We ran r²SCAN on La2Rh2In in Immm and found that its real part ε_1 of the complex permittivity for 633 nm light is 3.4 and its ε_2 at 633 nm is 17.
When orthorhombic KMnO5Y2 in Immm is calculated with r2SCAN+U, the calculated minimum direct band gap is 1.07 eV.